Computed values

Ca<sub>5</sub>MnP<sub>4</sub> (space group #8)
functional: r²SCAN shifted to the HSE06 gap
calculated E<sub>onset</sub> − E<sub>g</sub>: 0.01 eV
direct absorption onset at α = 10 μm⁻¹: 2.43 eV
α<sub>dir</sub>(589 nm): 3.2 per μm
maximum theoretical PV efficiency for a 0.5-micrometer-thick absorber (direct absorption only): 22.1 %

HfSiO<sub>4</sub> (space group #141), Sb diffusing interstitially, zircon-type, q=-1
functional: r2SCAN meta-GGA
migration energy along [0 0 1]: 0.53 eV
upper bound on the 3D migration barrier: 1.01 eV

Li<sub>3</sub>TlIn<sub>2</sub>O<sub>6</sub> (space group #12)
functional: r²SCAN with spin–orbit coupling
SOC-induced valence-band spin splitting: 0.00 meV
linear spin-splitting coefficient for holes: 0.00 eV Å
spin-splitting energy ΔE (CB): 0.00 meV
spin-splitting coefficient α<sub>CB</sub>: 0.00 eV Å

YBiV<sub>2</sub>O<sub>8</sub> (space group #119)
functional: AM05
ΔE<sub>f</sub>: -2.5 eV per atom

Lu<sub>2</sub>HfN<sub>3</sub> (space group #164), at the lattice parameters of Y<sub>2</sub>HfN<sub>3</sub>
functional: HSE06 hybrid DFT
min. optical phonon freq. at Γ (imag. as negative): 89.80 1/cm

LaSnSe (space group #139)
functional: r²SCAN+rVV10
ρλ along the worst axis: 116 ×10⁻¹⁶ Ω m²

CsRb<sub>2</sub>GaAs<sub>2</sub> (space group #72)
functional: r²SCAN+rVV10
calculated energy band gap: 0.6 eV

Ag<sub>2</sub>Cd<sub>3</sub>Cl<sub>8</sub> (space group #12)
functional: r²SCAN+rVV10
average atomic basin volume of silver from Bader analysis: 21.3 Å3
average atomic basin volume of cadmium from Bader analysis: 16.0 Å3
average atomic basin volume of chlorine from Bader analysis: 27.9 Å3